Calculated properties

formula  symmetry  theory  result
Pd<sub>2</sub>Au<sub>3</sub>Ni<sub>3</sub>  C222, No. 21  EAM (force field)  cell volume V (16 atoms) 230.2 Å³; volume per atom 14.39 Å³
Ta<sub>3</sub>Al<sub>3</sub>N<sub>8</sub>  R-3m, No. 166  PET-OMAD-S (machine-learned potential)  cell volume V (hexagonal axes) 453.8 Å³; number of formula units Z 3
TlNb<sub>8</sub>  Fmmm, No. 69  PBEsol  cell volume V (36 atoms) 647.9 Å³
CoTiSi<sub>4</sub>  Amm2, No. 38  r2SCAN  cell volume V (12 atoms) 154.4 Å³; volume per atom 12.87 Å³